Computed values

compound; symmetry; case; functional; remark; result; experimental value
Tm2S3; Ia-3; -; r2SCAN meta-GGA; 4f levels left out; "formation energy relative to the convex hull 0.0 meV atom⁻¹; ρ_calc 5.92 g/cm^3"; Tm2S3 (phase not stated): density 6.27 g/cm³ (pycnometry)
EuCd2As2; P-3m1; -; r²SCAN+rVV10; -; "imaginary dielectric function ε_2 (interband only) at 3 eV 14; imaginary dielectric function ε_2 (interband only) at 5 eV 10"; -
triclinic F1 Pt1 S4; P-1; electrons; r²SCAN + SOC; -; "maximum power factor per unit relaxation time (PF/τ) at 300 K 11 ×10¹⁰ W/(m K² s); maximum power factor per unit relaxation time (PF/τ) at 600 K 21 ×10¹⁰ W/(m K² s); maximum power factor per unit relaxation time (PF/τ) at 900 K 26 ×10¹⁰ W/(m K² s)"; -
tetragonal Nb5 Ni1; P4/mmm; -; HSE06 hybrid DFT; -; bulk elastic modulus 186 GPa; -
VPt5Ag2; I4/mmm; -; DFT (PBEsol); -; lowest q = 0 optical phonon frequency ν_opt (minus sign if imaginary) 84.52 cm⁻¹; -
tetragonal Cu1 La3 N1; P4/mbm; -; r²SCAN+rVV10; -; "average La Bader charge 1.16 e; average Cu Bader charge -1.65 e; average N Bader charge -1.83 e"; -
orthorhombic O1 V1; Pmmn; temperature: 300, grain: 20; Boltzmann equation in r²SCAN; without scattering by spins; "Tr(κ_L)/3 at 300 K from DFT (r2SCAN) and the Boltzmann transport equation 48.05 W/m·K; κ_lat along the lowest-conductivity axis (T = 300 K, BTE, r²SCAN) 37.41 W/m·K; r2SCAN Boltzmann-transport lattice thermal conductivity anisotropy (highest/lowest direction) at 300 K 1.54; r²SCAN κ_l,avg at T = 300 K and grain size d = 20 nm 15.2 W/m·K"; -
tetragonal BiCoO3; -; -; r2SCAN meta-GGA; -; magnetic moment per atom 0.0 μB/atom; -